| crystal | space group | method | remark | net magnetization [μB/atom] |
|---|---|---|---|---|
| monoclinic CuTi3PS4 | No. 10 | r2SCAN meta-GGA | the magnetic order is undecided | 0.0 |
| orthorhombic KCu2Te2 | No. 58 | r2SCAN+rVV10 | - | 0.0 |
| orthorhombic Cs3AgGe4 | No. 59 | r2SCAN meta-GGA | - | 0.0 |
| orthorhombic EuAg | No. 62 | DFT (PBE) | - | 3.6 |
| ferroelectric LiTaO3 | R3c | DFT (PBEsol) | - | 0.0 |
| tetragonal BaAu4Ga4 | No. 97 | r2SCAN meta-GGA | - | 0.0 |
| CsSmS2 | P63/mmc | r2SCAN+rVV10 | 4f moments left out | 0.0 |
| MnCrTe2 | P-3m1 | DFT (PBE) | - | 0.2 |